First-principles data

With r2SCAN+D3(BJ), we obtain for 1T-SnSe2 (P-3m1) (at 1 GPa) a calculated minimum direct energy gap of 1.463 eV. In the lab, SnSe2 (CdI2 type (C6), P-3m1) at ambient pressure shows a smallest direct gap of 1.62 eV (direct transition, optical absorption).

Calculations on Li replacing Zn (Li(Zn)) in ZnYAsO (P4/nmm) with hybrid DFT (HSE06) yield a (0/-) level relative to the valence band maximum of 0.00 eV and a (0/-) level's depth below the conduction band minimum of 1.79 eV.

With DFT (r2SCAN), we obtain for Ga3PtY3 (C2/m) a perceptual lightness L* of 73, a CIE 1976 a* coordinate of 0.00, a b* value of 7 and a chroma C* of 7.

Calculations on CrBeCs2S4 (Fddd) with r2SCAN+rVV10 yield a Cs phonon band center of 57 cm-1, a Be phonon band center of 436 cm-1, a Cr phonon band center of 271 cm-1 and a S phonon band center of 222 cm-1.

Calculations on CoCs2S2 (Ibam) with r2SCAN+rVV10 yield a Cs 5p electron count per atom (filled states) of 6.0, a band center ε_5p − E_VBM of occupied Cs states of -9.10 eV, a Co 3d electron count per atom (filled states) of 7.4, a band center ε_3d − E_VBM of occupied Co states of -2.23 eV, a S 3p electron count per atom (filled states) of 5.2 and a band center ε_3p − E_VBM of occupied S states of -2.40 eV.

With DFT (r2SCAN), we obtain for InMgNa2F7 (Pnma) an effective electron mass in the b direction of 0.62 m0, an electron mass parallel to the a-axis of 0.62 m0 and an electron effective mass along the c axis of 0.64 m0.

With DFT (r2SCAN), we obtain for the (11-20) surface of YFrO2 (P63/mmc) (film 7.1 angstroms in thickness) a surface electron affinity χ of 0.8 eV.

With r2SCAN + spin-orbit coupling, we obtain for WRb3O3F3 (R3) a hole-band spin splitting of 0.00 meV, a spin-orbit-induced spin splitting in the conduction band of 0.00 meV and a conduction band spin splitting parameter αc of 0.06 eV Å.

Calculations on Ba2NiO6H6 (P21/c) with r2SCAN+U yield a mean Bader atomic volume of barium of 22.8 Å³, a mean Bader atomic volume of nickel of 9.3 Å³, a mean Bader atomic volume of oxygen of 14.8 Å³ and a mean Bader atomic volume of hydrogen of 2.4 Å³.

Calculations on La4PSe3 (Cmmm) with r2SCAN+rVV10 yield a reflection dip wavelength λ_dip of 620 nm and a reflectivity at the dip wavelength of 8 %.

With r2SCAN with HSE06 band edges, we obtain for the O self-interstitial (O(i)) in gold(III) oxide (Fdd2) a (+/0) level relative to the valence band maximum of 0.37 eV and a (+/0) level's depth below the conduction band minimum of 2.14 eV.

Calculations on TbCrTeO6 (P-31c) with r2SCAN+U yield an incompressibility of 164 GPa.

Calculations on AuRuHf2 (P4/mmm) with DFT (r2SCAN) yield a reflection dip wavelength λ_dip of 420 nm and a reflectivity at the dip wavelength of 38 %.

With DFT (r2SCAN), we obtain for AuCa (Cmcm) an incompressibility of 53 GPa.

With r2SCAN+U, we obtain for LiNbO3-type nickel titanate (at 600 kelvin) a phonon thermal conductivity along the a axis of 6.3 W/(m K), a lattice thermal conductivity along [010] of 6.3 W/(m K) and a κph ∥ c of 6.3 W/(m K).

Calculations on Cs2SnBr2Cl2 (I4/mmm) with r2SCAN+rVV10 shifted to the HSE06 gap yield a refractive index perpendicular to the c axis at 589 nm of 2.62 and a real part of the refractive index for E ∥ c at 589 nm of 2.00.

Calculations on ZnIr3 (Cmmm) with HSE12 yield a lowest ω_opt(Γ) (< 0 if imaginary) of 30.85 cm-1.

Calculations on SnK3Te3 (P21/c) with r2SCAN+rVV10 yield a B/G of 1.75, a longitudinal acoustic velocity of 2.74 km/s, a shear sound velocity of 1.56 km/s, an average sound speed v_avg of 1.73 km/s, a θD of 151 K and a theoretical minimum κL of 0.28 W/(m K).

With r2SCAN+rVV10, for the best-conducting or the mean polarisation, we obtain for Ta2SnIn2O6 (C2/m) a lowest plasmon energy for the most conductive or the average polarisation of 3.85 eV.

With r2SCAN+U, we obtain for the (100) surface of βI-lithium cobalt silicate (LiCoO2 termination above SiO) an energy of the lowest unoccupied surface state below the CBM of 1.03 eV and a mean tensile surface stress (τ11 + τ22)/2 of -0.4 N/m.

With an optimally tuned hybrid (PBE-based), we obtain for VLiRb2S4 (Fddd) a tuned SR EXX fraction of 27.0 % and a spread of the Wannier function used for tuning of 2.16 Å².

Calculations on Si replacing B (Si(B)) in cristobalite-type boron phosphate with r2SCAN with HSE06 band edges yield a (+/-) level relative to the valence band maximum of 6.59 eV, a (+/-) level's depth below the conduction band minimum of 2.92 eV, a (-/2-) level relative to the valence band maximum of 8.32 eV, a (-/2-) level's depth below the conduction band minimum of 1.19 eV, a (2-/3-) level relative to the valence band maximum of 9.04 eV and a (2-/3-) level's depth below the conduction band minimum of 0.47 eV.

Calculations on ZrNbN (P4/nmm) with DFT (r2SCAN) yield an incompressibility of 208 GPa.

Calculations on TlHS4 (P-1) with r2SCAN+rVV10 yield a hole effective mass along a direction 20° from [1−11] of 0.77 m0, an effective hole mass at 28 degrees from the direction perpendicular to the a–c plane of 3.0 m0 and a hole effective mass along a direction 12° from [11−1] of 3.7 m0.

Calculations on LaCrMoO6 (P-31c) with r2SCAN+U yield an electric field gradient Vzz at La of -5.66 ×10²¹ V/m², an EFG asymmetry (La) of 0.00, a magnitude of the La quadrupole coupling constant of 28.2 MHz, a highest pure quadrupole resonance frequency of lanthanum of 6.04 MHz, an electric field gradient Vzz at Cr of -0.028 ×10²¹ V/m² and an EFG asymmetry (Cr) of 0.00.

With r2SCANh, of the electrons alone, at long wavelengths, we obtain for TiPoO4 (P2/c) an optical birefringence of 0.167 and a refraction index of 2.578.

Calculations on Ta6Sr3Si4O26 (P-62m) with DFT (r2SCAN) yield a C11 of 239 GPa, a C12 of 78.2 GPa, a C13 of 6.1 GPa, a C33 of 214 GPa and a C44 of 59.6 GPa.

With DFT (r2SCAN), we obtain for ZnAuHf (P63/mmc) a DOS at the Fermi level (SOC included) of 0.39 per eV per atom.

Calculations on Ga4In9Mg11 (Cmmm) with DFT (r2SCAN) yield a mean Bader atomic volume of magnesium of 7.7 Å³, a mean Bader atomic volume of indium of 34.6 Å³ and a mean Bader atomic volume of gallium of 30.9 Å³.

Calculations on UO2(C2O4)·3H2O (P21/c) with r2SCAN+rVV10 yield a C46 of 1.9 GPa.

With hybrid DFT (HSE06), we obtain for Bi4Pd3CaBa2 (P-4m2) a bandgap calculated with spin–orbit coupling (SOC) of 0.00 eV.

With hybrid DFT (HSE06), we obtain for Mg5BaP4 (P-3m1) a calculated minimum direct energy gap of 2.237 eV and a hole effective mass (harmonic mean over directions) of 0.325 m0.